Q: What does r²SCAN give for the Mo3Si/ZnO (10-10) interface?
A: The specific interfacial energy is 1.72 J m-2.

Q: What does r²SCAN give for the CrP2/β-Ga2O3 (010) interface?
A: The specific interfacial energy is 1.84 J m-2.

Q: What does r²SCAN give for YRh on ZnO(10-10)?
A: The specific interfacial energy is -2.44 J m-2.

Task: estimate the r²SCAN result for the Ru2B3/Si (001) interface.
Answer: specific interfacial energy 1.10 J m-2

Q: What does r²SCAN give for the Nb/InAs (001) interface?
A: The specific interfacial energy is -0.10 J m-2.

Q: What does r²SCAN give for the RuGa/6H-SiC (000-1) interface?
A: The specific interfacial energy is 1.52 J m-2.

Task: estimate the r²SCAN result for the LaSi2/Ge (110) interface.
Answer: specific interfacial energy 0.127 J m-2

Q: What does r²SCAN give for ScP on GaN(10-10)?
A: The specific interfacial energy is 1.39 J m-2.

Q: What does r²SCAN give for the ErSb/AlGaAs2 (110) interface?
A: The specific interfacial energy is 0.67 J m-2.

Q: What does r²SCAN give for WB on AlGaAs2(110)?
A: The specific interfacial energy is 1.99 J m-2.

Task: estimate the r²SCAN result for the ScIn3/β-Ga2O3 (100) interface.
Answer: specific interfacial energy -3.67 J m-2

Q: What does r²SCAN give for LaRh3 on 6H-SiC(0001)?
A: The specific interfacial energy is 0.42 J m-2.

Q: What does r²SCAN give for the GdB2/ZnO (10-10) interface?
A: The specific interfacial energy is -1.78 J m-2.

Q: What does r²SCAN give for the ErH2/AlN (10-10) interface?
A: The specific interfacial energy is 1.82 J m-2.

Q: What does r²SCAN give for the HfNi2Si2/6H-SiC (000-1) interface?
A: The specific interfacial energy is 1.36 J m-2.

Task: estimate the r²SCAN result for the AuPb3/ZnO (0001) interface.
Answer: specific interfacial energy 0.82 J m-2